Calculated properties

| compound | space group | system | method | remark | formation energy [eV] |
|---|---|---|---|---|---|
| AgCuGeHgTe$_4$ | I-4 | neutral Ag vacancy defect, 32-atom cell, chemical potentials of the pure elements | r2SCAN+SOC | doubtful: it includes the strain energy of another functional's geometry | 0.38 |